## rhombohedral In4AuCo (R-3m)
GGA-PBE results
unit cell volume (hexagonal axes, 18 atoms): 401.0 Å³

## tetragonal Au4Ca5Ge (P4/mmm)
PET-OMAD-S (machine-learned potential) results
unit cell volume: 228.1 Å³
number of atoms in the cell: 10

## Y2PtCu3 (Pmm2)
r2SCAN meta-GGA results
unit cell volume (Z = 1): 112.5 Å³

## monoclinic Sr2GeO4 (P21/c)
GGA-PBEsol results
unit cell volume: 411.6 Å³
number of atoms in the cell: 28

## orthorhombic Cu5Rb3Se5 (Imm2)
r²SCAN+rVV10 results
unit cell volume: 663.5 Å³
number of atoms in the cell: 26

## cubic Sc2RhLi (Fm-3m)
PET-OMAD-S (machine-learned potential) results
unit cell volume: 271.1 Å³
number of atoms in the cell: 16
volume per atom: 16.94 Å³

## hexagonal ordered NiP0.5As0.5 (P-6m2)
PET-OMat-S (machine-learned potential) results
unit cell volume (4 atoms): 53.74 Å³

## orthorhombic FeCrP2 (Pmc21)
r2SCAN meta-GGA results
unit cell volume: 96.08 Å³
number of atoms in the cell: 8

## Ta2NiOsSe (P4/nmm)
r²SCAN+rVV10 results
unit cell volume (10 atoms): 162.9 Å³

## OII-HfO2
DFT-LDA results
unit cell volume (12 atoms): 114.0 Å³

## monoclinic CaNF (C2/m)
r2SCAN meta-GGA results
unit cell volume: 159.2 Å³
number of atoms in the cell: 12
volume per atom: 13.27 Å³

## tetragonal Cu3La4Sb8 (I-42m)
r²SCAN+rVV10 results
unit cell volume: 783.6 Å³
number of atoms in the cell: 30

## Ag6Re2O8TeSe (P21)
r2SCAN meta-GGA results
unit cell volume: 724.0 Å³
number of atoms in the cell: 36

## tetragonal PbSi4C3Ge2 (I-4m2)
GFN1-xTB (tight binding) results
unit cell volume (20 atoms): 325.6 Å³
volume per atom: 16.28 Å³

## LaPbSbO6 (P312)
HSE06 hybrid DFT results
unit cell volume: 133.1 Å³
number of formula units Z: 1

## trigonal MoWTa (P3m1)
PET-OMat-S (machine-learned potential) results
unit cell volume: 49.86 Å³
number of atoms in the cell: 3